Simulation summary

According to PET-OMat-S (machine-learned potential), MgS$_6$SnY$_2$ [P$\bar{6}$m2] has a cell volume of 246.7 Å³, a number of atoms in the cell of 10 and a volume per atom of 24.67 Å³. According to PBE+D3(BJ), Li4Ga4SSe7 [P3m1] has a unit cell volume of 364.8 Å³, a number of formula units Z of 1 and a volume per atom of 22.80 Å³. According to PET-MAD-S 1.6 (machine-learned potential), ordered Mg$_{0.4}$Cd$_{0.6}$Se$_{0.4}$Te$_{0.6}$ [Cm] has a unit-cell volume (20 atoms) of 631.1 Å³. At the HISS level, B19 TiAu [Pmma] (remark: doubtful) shows a volume of the conventional unit cell of 67.77 Å³, a number of atoms in the cell of 4 and a volume per atom of 16.94 Å³.